Calculated properties

- B-Ta2O5 (space group C2/c), As on Ta's site, in the growth that favours it most: r2SCAN with HSE06 band edges formation energy with Fermi level at valence band top (charge 0) 1.69 eV, formation energy with Fermi level at valence band top (charge -1) 5.15 eV, formation energy with Fermi level at valence band top (charge -2) 7.76 eV
- monoclinic Ga2O3, substitutional C on the O site (C_O), Wyckoff position 4i (0.5, 0, 0.76), at the chemical potential limit that most favours the defect: r2SCAN with HSE06 band edges (remark: further charges may be stable) formation energy with Fermi level at valence band top (charge +2) -0.25 eV, formation energy with Fermi level at valence band top (charge +1) 1.57 eV, formation energy with Fermi level at valence band top (charge 0) 3.52 eV, formation energy with Fermi level at valence band top (charge -1) 6.95 eV
- CaO2 (space group C2/c), O vacancy (V_O), atomic chemical potentials pinned by the products of host decomposition: r2SCAN with HSE06 band edges (remark: further charges may be stable) formation energy with Fermi level at valence band top (charge 0) 0.68 eV
- orthorhombic SnSe (space group Pnma), substitutional As on the Se site (As_Se), under the most favorable growth conditions for the defect: r2SCAN+rVV10 with HSE06 band edges (remark: further charges may be stable) formation energy with Fermi level at valence band top (charge 0) 0.87 eV, formation energy with Fermi level at valence band top (charge -1) 0.88 eV
- SrZrF6 (space group Cmme), Sr interstitial (Sr_i), under the most favorable growth conditions for the defect: r2SCAN with HSE06 band edges (remark: further charges may be stable) formation energy with Fermi level at valence band top (charge +2) -9.09 eV, formation energy with Fermi level at valence band top (charge +1) -2.19 eV, formation energy with Fermi level at valence band top (charge 0) 5.62 eV
- CsDyS4 (space group P4/nbm), Br on S's site, in the growth that favours it most: r2SCAN+rVV10 with HSE06 band edges formation energy with Fermi level at valence band top (charge +1) 1.61 eV, formation energy with Fermi level at valence band top (charge 0) 2.08 eV, formation energy with Fermi level at valence band top (charge -1) 2.82 eV
- Ge8Se7S (space group P-1), substitutional F on the Se site (F_Se), Wyckoff position 2i (0.03, 0.52, 0.15), at the chemical potential limit that most favours the defect: r2SCAN+rVV10 with HSE06 band edges formation energy with Fermi level at valence band top (charge +1) 0.67 eV, formation energy with Fermi level at valence band top (charge 0) 1.64 eV, formation energy with Fermi level at valence band top (charge -1) 2.27 eV
- Cu2GaAlSe2S2 (space group C2), Al vacancy (V_Al), under the most favorable growth conditions for the defect: r2SCAN with HSE06 band edges (remark: further charges may be stable) formation energy with Fermi level at valence band top (charge +1) 3.13 eV, formation energy with Fermi level at valence band top (charge 0) 2.22 eV, formation energy with Fermi level at valence band top (charge -2) 3.72 eV, formation energy with Fermi level at valence band top (charge -3) 4.74 eV
- zinc-blende AlP (space group F-43m), Co on Al's site, in the growth that favours it most: r2SCAN with HSE06 band edges formation energy with Fermi level at valence band top (charge +2) 1.64 eV, formation energy with Fermi level at valence band top (charge +1) 1.62 eV, formation energy with Fermi level at valence band top (charge 0) 2.05 eV, formation energy with Fermi level at valence band top (charge -1) 2.93 eV, formation energy with Fermi level at valence band top (charge -2) 5.61 eV
- Y2OS2 (space group P21/c), substitutional Cr on the Y site (Cr_Y), site 4e, (x, y, z) = (0.36, 0.55, 0.25), μ limit with the lowest defect E_form: r2SCAN with HSE06 band edges (remark: further charges may be stable) formation energy with Fermi level at valence band top (charge -2) 6.96 eV
- Ag2Ti4O9 (space group C2/m), interstitial O, in equilibrium with the phases into which the crystal would decompose: r2SCAN with HSE06 band edges (remark: further charges may be stable) formation energy with Fermi level at valence band top (charge +1) 0.23 eV, formation energy with Fermi level at valence band top (charge 0) 1.03 eV, formation energy with Fermi level at valence band top (charge -2) 3.42 eV
- BaHf(BO3)2 (space group R-3c), substitutional K on the Ba site (K_Ba), under the most favorable growth conditions for the defect: r2SCAN with HSE06 band edges (remark: further charges may be stable) formation energy with Fermi level at valence band top (charge 0) 1.47 eV, formation energy with Fermi level at valence band top (charge -1) 2.56 eV